First-principles data

formula	symmetry	method	result
cubic Cl7 I1 Li8	#225	DFT (r2SCAN)	energy of mixing from LiCl and LiI in the Fm-3m structure 38.51 meV/atom
Rb2CdBr2F2	I4/mmm	r²SCAN+rVV10	calculated least direct gap 3.89 eV